Computed values

Calculations on InSbO3 [#160] with r2SCAN meta-GGA yield a nonpolar reference energy per atom above the polar state of 751 meV/atom. Calculations on C5H6AgN3O2 [Fdd2] with r²SCAN+rVV10 yield a nonpolar reference energy per atom above the polar state of 518 meV/atom.